Computed values

crystal; symmetry; system; method; remark; result
La4N5Zr; #79; -; r²SCAN; -; Fermi-level density of states 0.21 per eV per atom
NO3Sr2Ta; #63; hole carriers; HSE06 with spin–orbit coupling; -; "absolute Seebeck coefficient S(T = 300 K) at doping level N = 1e+18 cm⁻³ 530 μV/K; absolute Seebeck coefficient S(T = 300 K) at doping level N = 1e+19 cm⁻³ 332 μV/K; absolute Seebeck coefficient S(T = 300 K) at doping level N = 1e+20 cm⁻³ 138 μV/K; absolute Seebeck coefficient S(T = 300 K) at doping level N = 1e+21 cm⁻³ 20 μV/K"
Co2CuPdPtSi; #115; 4 + 4 superlattice; BEEF-vdW; doubtful: it includes the strain energy of another functional's geometry; formation enthalpy 0.08 eV/atom
AuMnPd2; #123; Mg_Mn defect, 12.5% Mg; PBEsol; -; "a-axis length 3.954 angstrom; c-axis lattice parameter 3.830 angstrom; mean dopant-site bond length (CN = 12) 2.787 angstrom; relative change in volume per atom 0.415 %"
Au3AgNi2; P4/mmm; -; EAM (force field); -; cell volume per atom 15.0 Å3/atom
Cu4Sc3Sn2; #189; -; r²SCAN; -; Fermi-level DOS including spin-orbit effects 0.62 per eV per atom
IrNi4Rh3; #12; -; r²SCAN; metallic, and in good metals electrons carry most of the heat; "ratio of bulk modulus to shear modulus 2.15; longitudinal sound velocity 5.57 km/s; vt 2.99 km/s; mean sound velocity vm 3.34 km/s; Debye temperature (ΘD) 428 K; κ_min 1.2 W m-1 K-1"
CdLi2O4Si; #31; -; r²SCAN; signs depend on the cell's orientation; "electro-optic tensor element r33 1.30 pm/V; electro-optic tensor element r23 -0.82 pm/V; electro-optic tensor element r13 -0.60 pm/V; electro-optic tensor element r42 -0.54 pm/V; electro-optic tensor element r51 -0.10 pm/V"
AlCaCsF6; #74; -; r²SCAN; -; formation enthalpy -3.85 eV/atom
Cd0.8125Zn0.1875S/Al0.4375Ga0.5625P0.875Sb0.125 heterostructure, pseudomorphic on Ge(110); -; -; HSE06 with spin–orbit coupling; -; "valence band offset Ev(Zn0.1875Cd0.8125S) − Ev(Al0.4375Ga0.5625P0.875Sb0.125) -1.179 eV; calculated band gap Eg of Cd0.8125Zn0.1875S 2.228 eV; calculated band gap Eg of Al0.4375Ga0.5625P0.875Sb0.125 1.717 eV"
CuO8ScW2; #2; -; r²SCAN; -; "electric field gradient Vzz at Cu -9.02 ×10²¹ V/m²; (Vxx − Vyy)/Vzz at the Cu site 0.23; magnitude of the Cu quadrupole coupling constant 48.0 MHz; highest nuclear quadrupole resonance frequency of copper 24.2 MHz; electric field gradient Vzz at Sc -3.00 ×10²¹ V/m²; (Vxx − Vyy)/Vzz at the Sc site 0.98"
Bi4O11Ru2; #2; -; r²SCAN; without LO-TO splitting; maximum zone-center phonon frequency (no LO-TO splitting) 774 cm-1